SnNi$_2$LaAs (P4/nmm) by r2SCAN → minimum Ni–As interatomic distance 2.40 Å, minimum Ni–Sn interatomic distance 2.55 Å, minimum La–As interatomic distance 3.20 Å